Computed values

Crystal  Space group  Method  Remark  ΔE_mix vs. R3m In₃GaAsSb₃ and R3m In₃AlAsSb₃ [meV per atom]
monoclinic GaAlIn₆As₂Sb₆  #8  BLYP  doubtful: it includes the strain energy of another functional's geometry  0.746